* Hf7SiO16 (P-1, No. 2): DFT-r2SCAN convex hull distance ΔE_hull 97 meV/atom, cohesive energy per atom 7.56 eV atom⁻¹, volumetric mass density 9.44 g cm⁻³, energy of formation including the spin-orbit interaction -3.613 eV atom⁻¹, cohesive energy including spin-orbit coupling 7.46 eV atom⁻¹
* RaLaEuZnO5 (Fmmm): DFT-r2SCAN convex hull distance ΔE_hull 23 meV/atom, cohesive energy per atom 5.43 eV atom⁻¹, volumetric mass density 8.07 g cm⁻³, energy of formation including the spin-orbit interaction -2.856 eV atom⁻¹
* BaCoO3 (Cmcm, No. 63): r2SCAN+U convex hull distance ΔE_hull 122 meV/atom, volumetric mass density 5.36 g cm⁻³; vs lab value: BaCoO3 (BaNiO3 type, P63/mmc): density 6.1 g/cm³
* CsHg(NO3)Cl2 (P63/mmc, No. 194): DFT-r2SCAN convex hull distance ΔE_hull 0.0 meV/atom, cohesive energy per atom 3.11 eV atom⁻¹, volumetric mass density 4.42 g cm⁻³, energy of formation including the spin-orbit interaction -0.975 eV atom⁻¹